Task: estimate the r2SCAN result for CoSc7Br12 in R-3.
Answer: volume 27 Å³ per atom

Q: What does PBEsol against the same mixture relaxed again give for monoclinic CaN₁₀Ta₄Ti₂ in Cm, no. 8 (compare: mixture)?
A: The energy in PBEsol above the mixture of its competing phases is 49 meV per atom.

Task: estimate the r2SCAN result for trigonal CaGa₂LaZn₂ in P-3m1, no. 164.
Answer: resistivity times mean free path along worst axis 22.4 ×10⁻¹⁶ Ω m²

Q: What does PBEsol on HSE06 bands with spin–orbit coupling give for conduction electrons in layered lithium niobite?
A: The drift mobility at 300 K (a) is 13 cm²/(V s) and the drift mobility at 300 K (c) is 1.8 cm²/(V s).

Q: What does r2SCAN give for rhombohedral BeCe₂Ir₃ in R-3m, no. 166?
A: The absorption of a small sphere in water (400 to 700 nm) is 9.5 μm²/μm³ and the absorption of a small sphere in water (700 to 1350 nm) is 3.1 μm²/μm³.

Task: estimate the r²SCAN+rVV10 result for a-Ge-Se-Sb (34 at.% Se and 25 at.% Sb, balance Ge) (remark: a learned potential made the glass; this method failed its lab check; its conductivities tend to be low).
Answer: Allen-Feldman thermal conductivity (100 K) 0.163 W/(m K), Allen-Feldman thermal conductivity (150 K) 0.172 W/(m K), Allen-Feldman thermal conductivity (200 K) 0.176 W/(m K), Allen-Feldman thermal conductivity (250 K) 0.178 W/(m K), Allen-Feldman thermal conductivity (400 K) 0.180 W/(m K) and Allen-Feldman thermal conductivity (500 K) 0.181 W/(m K)

Task: estimate the r²SCAN+D3(BJ) result for F substituting for O (site 5 of 6) in K2Cu3Se4O12 in P-1 (1 in 24).
Answer: calculated widest gap near the Fermi level 1.185 eV and calculated gap between filled and empty levels 0.000 eV

Task: estimate the HSE06 result for monoclinic Br₆Cu₂Np in P2₁/c, no. 14.
Answer: calculated band gap 2.3 eV

Task: estimate the r2SCAN result for MgSn(AsO4)2 in C2/m.
Answer: rms displacement along one axis at 0 K (Mg) 0.054 Å, rms displacement along one axis at 0 K (Sn) 0.032 Å, rms displacement along one axis at 0 K (As) 0.034 Å and rms displacement along one axis at 0 K (O) 0.056 Å

Q: What does r2SCAN give for monoclinic Ag₂CY₆ in P2₁/c, no. 14?
A: The states at the Fermi level per eV per atom of its element (Y 4d) is 1.21, the states at the Fermi level per eV per atom of its element (Ag 4d) is 0.057 and the states at the Fermi level per eV per atom of its element (C 2p) is 0.16.

Q: What does r²SCAN+rVV10 with dielectric-dependent hybrid r²SCAN band edges give for a film of AlAs(110) (F-43m) on BeTe(110) (F-43m)?
A: The valence offset (film less substrate) is -0.23 eV.

Task: estimate the r2SCAN result for tetragonal GaGe₃La₂Pt₄ in P-4m2, no. 115.
Answer: width of hyperbolic range 0.00 eV and mean interband ε2 from 800 to 2500 nm 36

Task: estimate the SevenNet-0 (machine-learned potential) result for orthorhombic NbNi₂ in Cmcm, no. 63 (-0.8% biaxial strain in the (001) plane).
Answer: lowest optical phonon at the zone centre (negative if imaginary) 94.90 cm⁻¹

Task: estimate the r²SCAN+rVV10 result for SnWO₄(010) (Pnna) covered by CaCO₃(10-14) (R-3c), fit 3.
Answer: work of separation 0.280 J/m², shortest distance across 2.37 Å and interface dipole -0.451 eV

Q: What does vdW-DF give for hexagonal MoPRu in P-62m, no. 189?
A: The volume is 14 Å³ per atom.

Task: estimate the r²SCAN+rVV10 result for amorphous Si10As5Te50S35 (remark: a learned potential made the glass; the alloy has partly unmixed).
Answer: harmonic heat capacity (100 K) 0.202 J/(g K), harmonic heat capacity (150 K) 0.237 J/(g K), harmonic heat capacity (200 K) 0.258 J/(g K), harmonic heat capacity (250 K) 0.271 J/(g K), harmonic heat capacity (300 K) 0.280 J/(g K) and harmonic heat capacity (400 K) 0.290 J/(g K)